optB86b-vdW gives CuAl2Co (space group No. 123) a net moment per formula unit of 0.42 μB.
HSE predicts that CdCu2GeSeS3 (space group No. 8) has a total magnetic moment of 0.00 μB/formula unit.
r²SCAN predicts that Cs3Ta3O12B2 (space group No. 157) has a magnetic moment of 0.00 μB/formula unit.
PBE+U gives InMn4O8 (space group No. 186) (remark: another spin order may be lower) a magnetic moment per formula unit of 15.00 μB.
PBEsol+SOC predicts that IrFeNb2 (space group No. 123) (remark: doubtful; another spin order may be lower) has a magnetic moment of 1.13 μB per formula unit.
r²SCAN predicts that Fe2Pt (space group Fd-3m) has a net magnetisation per formula unit of 6.01 μ_B.
r2SCAN+rVV10 predicts that CrP2H (space group No. 166) has a magnetic moment per formula unit of 0.00 μB.
r²SCAN gives pyrite-type OsS2 (space group Pa-3) a total magnetic moment of 0.00 μB per formula unit.